DFT results

[hybrid DFT (HSE06)] Si2N2O (Cmc2_1, #36), C replacing N adjacent to P replacing Si (CN–PSi): transition level ε(0/+) measured from the VBM = 1.42 eV, transition level ε(0/+) measured down from the CBM = 5.19 eV, transition level ε(2-/0) measured from the VBM = 5.67 eV, transition level ε(2-/0) measured down from the CBM = 0.93 eV
[r2SCAN+SOC] TaNbSn4 (I4/mcm, #140): density of electronic states g(E) within roughly 0.4 eV on either side of the Fermi level = 0.521 states/eV per atom
[r2SCAN+rVV10 shifted to the HSE06 gap] SiSe2 (P-4m2, #115): theoretical optical absorption onset relative to Eg = 0.55 eV, lowest photon energy with direct absorption coefficient α_dir ≥ 10 μm⁻¹ = 3.93 eV, direct contribution to the absorption coefficient at 589 nm = 0.026 per μm, ideal solar conversion efficiency of a 0.5 micron thick PV cell without phonon-assisted absorption = 10.9 %
[DFT (r2SCAN)] Au4Zn2Ga (Cmcm, #63): closest Au–Ga contact distance = 2.54 Å, closest Au–Zn contact distance = 2.66 Å
[r2SCAN+rVV10] P4/mmm FeNi(001) on P-1 HfZrO4(001) [baddeleyite (001)]: minimum distance across the interface d_min = 1.98 Å, interface dipole (ID) = 0.41 eV
[r2SCAN+rVV10 with HSE06 band edges] WO2Cl2 (Pmc2_1, #26), Nb replacing W (NbW): emission FWHM at room temperature for electron capture in charge state 0 = 0.68 eV
[DFT (r2SCAN)] Ba3CdNb2O9 (P-3m1): ρ_calc = 6.49 g cm⁻³, decomposition energy ΔEd (compound minus competing phases) = -40 meV per atom, atomization energy per atom = 6.01 eV/atom
[DFT (r2SCAN)] Co8Pt3 (C2/m), (31-2) surface, ending in Co8Pt3 over Co8Pt3: work function = 5.02 eV
[r2SCAN+U] Mg4NiO5 (R-3m, #166): net spin moment = 0.00 Bohr magnetons per atom
[DFT (r2SCAN)] CoPt3 (Pm-3m, #221), dilute solid solution of silicon (remark: it replaces Co; with a chemical potential of -0.44 eV for the replaced atom): heat of solution ΔH_sol from the pure element = -1.03 eV
[hybrid DFT (HSE06)] Be2TeSe (I-42d, #122), Ni replacing Be (NiBe): transition level ε(-/0) measured from the VBM = 1.57 eV, transition level ε(-/0) measured down from the CBM = 1.38 eV
[PBE+U] Ba2ZnV2O8 (P2_1/c, #14): theoretical bandgap = 3.50 eV
[DFT (r2SCAN)] Mg2AlTaN4 (Pmn2_1, #31): Al 3p orbital occupancy per atom = 0.9, mean energy of the filled aluminum 3p states measured from the valence band edge = -3.08 eV, Ta 5d orbital occupancy per atom = 2.8, mean energy of the filled tantalum 5d states measured from the valence band edge = -2.84 eV, N 2p orbital occupancy per atom = 4.6, mean energy of the filled nitrogen 2p states measured from the valence band edge = -1.93 eV
[DFT (r2SCAN)] Sc4MgCu2Au (R-3m, #166): ρλ along the worst axis = 15.6 ×10⁻¹⁶ Ω m²
[DFT (r2SCAN)] BaAuAlSn2 (I4mm, #107): reflectivity at 450 nm = 52 %, reflectivity at 550 nm = 54 %, reflectivity at 633 nm = 56 %, reflectivity at 650 nm = 56 %
[r2SCAN+rVV10] BaCe2Se3 (P-3m1, #164): ρλ along the worst axis = 37.4 ×10⁻¹⁶ Ω m²